MACE-MPA-0 (machine-learned potential) predicts that SrCa3Y2O6 [Cm] has a volume of the unit cell of 362.8 Å³, a number of formula units Z of 2 and a volume per atom of 15.12 Å³.
DFT-PBEsol predicts that Cu3InSe4 [I-42m] has a volume of the unit cell of 347.8 Å³ and a number of atoms in the cell of 16.